Ba2Ag3Se2Te2 [I4/mmm] | PET-OMAD-S (machine-learned potential) | formation energy from the elements -0.69 eV atom⁻¹
Sc7Zr [Pmm2, #25] | r2SCAN | formation energy from the elements 0.00 eV atom⁻¹
Ag7PbP3S12 [P21/c] | r²SCAN0 (remark: it relaxed far from the starting structure) | formation energy from the elements -0.38 eV atom⁻¹
Ca2VN3 [C2/c, #15] | r2SCAN | formation energy from the elements -1.41 eV atom⁻¹
BaSnHf2O6 [Fm-3m, #225] | r2SCAN | formation energy from the elements -3.09 eV atom⁻¹
MgZn2Se3 [Cc, #9] | r2SCAN | formation energy from the elements -1.05 eV atom⁻¹
HfTiCN [P-6m2] | PET-MAD-S 1.6 (machine-learned potential) | formation energy from the elements -1.34 eV atom⁻¹
ZrTa3Ru4 [Pmmm] | r2SCAN | formation energy from the elements -0.43 eV atom⁻¹
Zr6PdIn [Pm-3, #200] | HSE06 | formation energy from the elements -0.28 eV atom⁻¹
Cu2ZnSi0.125Sn0.875S4 [Pmn2_1, #31], random substitutional alloy | r2SCAN | formation energy from the elements -0.58 eV atom⁻¹
Hg4OF6 [P6_3mc, #186] | r2SCAN | formation energy from the elements -1.40 eV atom⁻¹
Cu2InAlS4 [I-4] | r²SCAN+rVV10 | formation energy from the elements -0.80 eV atom⁻¹
Cs2AcPuS4 [P2/m, #10] | r²SCAN+rVV10 | formation energy from the elements -2.06 eV atom⁻¹
VMo2Te4Se2 [P3m1, #156] | r²SCAN+rVV10 | formation energy from the elements -0.46 eV atom⁻¹
La2RhGe3 [Pmm2] | r2SCAN | formation energy from the elements -0.92 eV atom⁻¹
NbWMo2 [Fm-3m, #225] | RPA@r²SCAN | formation energy from the elements -0.11 eV atom⁻¹
SbP3O9 [Cc, #9] | r2SCAN | formation energy from the elements -2.10 eV atom⁻¹
CsCaI3 [Cmcm] | LAK (remark: doubtful: it includes the strain energy of another functional's geometry) | formation energy from the elements -1.98 eV atom⁻¹
La2AuGa [P2_1/m, #11] | r2SCAN | formation energy from the elements -0.74 eV atom⁻¹
Pt2ZnAl3 [Pmc21] | r2SCAN | formation energy from the elements -0.83 eV atom⁻¹
Co3Pt3Ni2 [Immm] | PBEsol | formation energy from the elements -0.05 eV atom⁻¹
LaPtGe3 [I4mm, #107] | r2SCAN | formation energy from the elements -0.80 eV atom⁻¹
Gd2Au5Al10Si2 [I4/mmm, #139] | r2SCAN | formation energy from the elements -0.57 eV atom⁻¹
La8O8Te3Se [P4/mmm] | r2SCAN | formation energy from the elements -3.32 eV atom⁻¹
Zr5C3N2 [I4/mmm, #139] | r2SCAN | formation energy from the elements -1.43 eV atom⁻¹
Ti3Nb2Rh [Cmmm, #65] | r2SCAN | formation energy from the elements -0.28 eV atom⁻¹
Sc3Zn4Ge4 [C2/m] | r2SCAN | formation energy from the elements -0.42 eV atom⁻¹
SrV4O9 [P4/n, #85] | r²SCAN+U | formation energy from the elements -2.65 eV atom⁻¹
Sr2Ga3Al5 [P-4m2] | GAM | formation energy from the elements 0.11 eV atom⁻¹
Sc6SnP2Se3 [C2/m, #12] | r2SCAN | formation energy from the elements -1.61 eV atom⁻¹
Ba3Yb4O9 [R3] | r2SCAN | formation energy from the elements -3.23 eV atom⁻¹
BaNpO4 [Pbcm] | r²SCAN+rVV10 | formation energy from the elements -3.32 eV atom⁻¹